First-principles data

Rb4PaNp3Te8 (R-3m) by r2SCAN+rVV10 -> average net Bader charge per Rb atom 0.77 e, average net Bader charge per Pa atom 1.84 e, average net Bader charge per Np atom 1.65 e, average net Bader charge per Te atom -1.23 e
Y2Fe2Ni15 (R-3m) by r²SCAN -> N(EF) 0.91 per eV per atom
As1 Be2 N3 (Cmc2_1) by r²SCAN -> hole conductivity effective mass (directional harmonic mean) 0.665 m0
B6 Co12 La1 (R-3m), neutral interstitial H, 38-atom cell by PBEsol -> DOS within ~0.4 eV of EF 0.832 states/eV per atom, spin polarisation near the Fermi level -19.48 %, net spin magnetisation per cell 12.2 μ_B, largest local magnetic moment (spin contribution) 0.865 μ_B
As3 Ga1 In4 Sb2 (Cm) by SevenNet-l3i5+D3(BJ) (machine-learned potential) (remark: without LO-TO splitting) -> highest Γ-point phonon frequency 223 cm-1
Au2 Ca2 Sb1 (Immm) by r2SCAN+rVV10 -> absorption cross section per unit volume of a small sphere in water from 400 to 700 nm 17 μm²/μm³, absorption cross section per unit volume of a small sphere in water from 700 to 1350 nm 6.4 μm²/μm³
Mo1 Ni2 Ru1 (I4/mmm) by PET-OMat-S (machine-learned potential) (remark: without LO-TO splitting) -> highest Γ-point phonon frequency 226 cm-1
Cr1 Pd1 Rh2 (P4/mmm) by r²SCAN -> Vzz at the Pd nucleus 0.76 ×10²¹ V/m², Pd-site field-gradient asymmetry parameter 0.00, abs(CQ) for Pd 12.2 MHz, highest-frequency Pd NQR line 3.65 MHz
In6 Mg1 Sn5 (Cmmm) by r²SCAN -> imaginary part of the interband dielectric function at 3 eV 6.0, imaginary part of the interband dielectric function at 5 eV 1.3
Mn2Pd4InSn (R-3m) by r²SCAN -> DOS within ~0.4 eV of EF 0.379 states/eV per atom, spin polarisation near the Fermi level -17.32 %, largest local magnetic moment (spin contribution) 4.147 μ_B
kesterite Ag2ZnSiS4 by r2SCAN+rVV10 -> magnetic moment 0.00 Bohr magnetons per atom
a-Si4N2O5, interstitial C, mean over sites by HSE06 (remark: this method missed its lab check in oxides; a learned potential made the glass; HSE06 spreads holes too much in silica) -> vertical defect level above Ev, charge state +2 to +1 3.38 eV, EC − Et, vertical transition +2 → +1 2.15 eV, vertical defect level above Ev, charge state +1 to 0 3.35 eV, EC − Et, vertical transition +1 → 0 2.05 eV, vertical defect level above Ev, charge state 0 to +1 0.25 eV, EC − Et, vertical transition 0 → +1 5.34 eV
As1 Ba1 Rb1 Se4 (P2_1/m) by r2SCAN+rVV10 -> atomic volume 32.4 Å³ per atom
Al1 Ge1 K1 O6 Ti1 (C2) by r²SCAN -> self-trapping energy EST for electrons 1.04 eV, separation between the self-trapped electron level and the bottom of the conduction band 2.30 eV, energy gain from electron self-localization on a metal or metalloid atom 1.04 eV
Cs2 O11 Sb4 (C2/m) by Boltzmann equation in r2SCAN -> Wigner coherence term as a fraction of the total lattice thermal conductivity at 300 K (r2SCAN, Boltzmann transport) 11.29 %, ratio of the largest to the smallest principal lattice thermal conductivity at 300 K calculated with r2SCAN 1.3, lattice thermal conductivity along the least conductive direction at 300 K (r2SCAN) 2.24 W/mK, mode-averaged phonon linewidth normalized by frequency at 300 K with the r2SCAN meta-GGA 1.3 %, lattice thermal conductivity (κxx + κyy + κzz)/3 at 300 K (r2SCAN, BTE) 2.52 W/mK
YP3O9 (Cc) by r²SCAN -> C11 100 GPa, C12 20.1 GPa, C13 13.3 GPa, C22 66.9 GPa, C23 23.9 GPa, C33 52.0 GPa